Computed values

## monoclinic GaAlPt4Lu4 [C2/m]
MACE-MPA-0 (machine-learned potential) results
cell volume: 399.3 Å³
number of formula units Z: 2
volume per atom: 19.96 Å³